Task: estimate the r2SCAN meta-GGA result for ZnTa2(P2O7)3 (P2_1/c).
Answer: Pugh ratio (K/G) 0.85, longitudinal sound velocity vL 5.07 km s⁻¹, transverse speed of sound 3.43 km s⁻¹, average acoustic velocity 3.74 km s⁻¹, Debye temperature (ΘD) 471 K and minimum lattice thermal conductivity 1.2 W/m·K

Task: estimate the r2SCAN meta-GGA result for CdBeSe2 (Pmc2_1).
Answer: stiffness coefficient c11 93.7 GPa, stiffness coefficient c12 42.9 GPa, stiffness coefficient c13 32.6 GPa, stiffness coefficient c22 110 GPa, stiffness coefficient c23 44.6 GPa and stiffness coefficient c33 124 GPa

Q: What does r²SCAN+D3 give for tetragonal KCuF3 (I4/mcm) (remark: the highest of several in any direction; with HSE06's ε∞)?
A: The νLO(Γ) is 574 cm^-1.

Task: estimate the r2SCAN meta-GGA result for a DyAgPb(10-12) slab (P6_3mc) (Pb termination above Dy2Ag).
Answer: E_vac − EF 3.98 eV